Simulation summary

Crystal	Symmetry	Case	Functional	Result
rhombohedral CaErTe2	R-3m, no. 166	-	anisotropic Eliashberg theory in r2SCAN	superconducting transition temperature from anisotropic Eliashberg theory with the r2SCAN functional 0.0 K
tetragonal SrPt2Bi2	P4/nmm, no. 129	-	r2SCAN+rVV10	Fermi-level DOS projected onto Sr 4d orbitals (per eV per Sr atom) 0.41; Fermi-level DOS projected onto Pt 5d orbitals (per eV per Pt atom) 0.36; Fermi-level DOS projected onto Bi 6s orbitals (per eV per Bi atom) 0.062; Fermi-level DOS projected onto Bi 6p orbitals (per eV per Bi atom) 0.49
monoclinic InGaS3	Cc, no. 9	-	r2SCAN+rVV10	formation energy per atom -0.8 eV atom⁻¹
4H-SiC	-	fluorine incorporated on the carbon sublattice complexed with boron incorporated on the silicon sublattice (F(C)–B(Si))	HSE06	metastable charge-state transition level (+2/+1) referenced to the VBM 1.77 eV; metastable charge-state transition level (+2/+1) under the CBM 1.37 eV; metastable charge-state transition level (+1/0) referenced to the VBM 1.76 eV; metastable charge-state transition level (+1/0) under the CBM 1.38 eV
monoclinic AgZnInSe3	Cm, no. 8	-	perturbation theory (r2SCAN)	ε_inf specified in the AMSET settings 7.8
tetragonal Mg6In2Sn	P4_2/mnm, no. 136	-	r²SCAN	shear modulus 17.5 GPa; Young modulus 46.5 GPa; Poisson's ratio σ 0.33; D_calc 4.00 g/cm^3; bulk modulus (K) 45.1 GPa; AU 0.03
hexagonal La3Mg3Pt2Cu	P-62m, no. 189	-	r²SCAN	ħω_p 3.5 eV; rms Fermi velocity √⟨v_F²⟩ 0.41 ×10⁶ m/s; D(EF) including both spins 0.67 per eV per atom; λ 0.48; transport electron-phonon coupling constant 0.48; phonon energy ħω where cumulative λtr(ω) reaches λtr/2 9.6 meV
trigonal RbCrVCl6	P-31c, no. 163	+0.5% biaxial strain in the (0001) plane	WC	highest spin magnetic moment among all atomic sites 3.017 μB
Tutton salt K2Mg(SO4)2·6H2O	-	-	r²SCAN	density of states effective mass for electrons 0.54 m_0; electron effective density of states (Nc) at 300 K 9.8e+18 cm^-3; energy offset of the second conduction band from the first 0.86 eV; mh* (DOS) 42 m_0; valence band effective density of states Nv at 300 K 6.9e+21 cm^-3; energy separation ΔE to the next valence band 0.00 eV
monoclinic CaLaCoFeO6	Pc, no. 7	-	r2SCAN+U	bulk modulus B 178 GPa
CaLaPd2Pt6B2	P6/mmm	-	r²SCAN	La quadrupolar coupling constant CQ (absolute value) 71.7 MHz; position of the highest-frequency peak in the lanthanum NQR spectrum 15.4 MHz; electric field gradient (EFG) Vzz at palladium nuclei -5.25 ×10²¹ V/m²; asymmetry parameter η of the Pd EFG tensor 0.00; Pd quadrupolar coupling constant CQ (absolute value) 83.9 MHz; position of the highest-frequency peak in the palladium NQR spectrum 25.2 MHz
orthorhombic Ca2NiIrN2	Pmmm, no. 47	-	HSE06	highest Ni on-site moment magnitude within atom-centered spheres 0.85 μB; highest N on-site moment magnitude within atom-centered spheres 0.27 μB